First-principles data

r2SCAN+rVV10 predicts that triclinic Li2BaIrCl8 (P-1) has an energy separation to the next valence band of the same spin of 0.00 eV.
r2SCAN+U predicts that tetragonal FeClF (P42/mmc) has an energy separation to the next valence band of the same spin of 0.00 eV.
r2SCAN+rVV10 predicts that tetragonal CsAgMnSe2 (I-4m2) has an energy separation to the next valence band of the same spin of 0.00 eV.
r²SCAN gives monoclinic GaCrS3 (C2/c) an energy separation to the next valence band of the same spin of 0.04 eV.